Computed values

compound	symmetry	method	result
tetragonal Mg2WCo5B2	No. 127	r²SCAN	Vzz(B) -0.09 ×10²¹ V/m²; electric field gradient asymmetry η at the boron nucleus 0.79; abs(CQ) for B 0.092 MHz; highest nuclear quadrupole resonance frequency of boron 0.050 MHz
MgBi2F8	C2/m	HSE	lowest zone-centre optic mode frequency (negative when imaginary) 85.34 cm⁻¹
tetragonal NaPu(SO4)2	No. 82	r²SCAN	electron band mass 38.00 m_e
monoclinic Ca2Te2O7	No. 8	r²SCAN	E(VB) − E(VB−1) 0.34 eV